Calculated properties

When Tl4TeSe4 (C2/m) is calculated with r²SCAN+rVV10, the interband absorption edge is 0.62 eV, the solar absorptance of an opaque sample is 49 %, the T_lum (film thickness 10 nm) is 15 %, the hyperbolic bandwidth is 0.00 eV and the absorptive part ε2 of the interband dielectric function averaged from 800 to 2500 nm is 5.0.